Calculated properties

GGA-PBEsol run on CaS2O5 (C2/c) finished: mean bond length between the S site and its 3 nearest neighbours = 1.574 Å